cubic ZnIn$_2$S$_4$ (Fd$\bar{3}$m) | r²SCAN | E$_{form}$: -0.8 eV per atom
Nb$_3$ZrN$_4$ (P$\bar{6}$m2) | r²SCAN | E$_{form}$: -1.4 eV per atom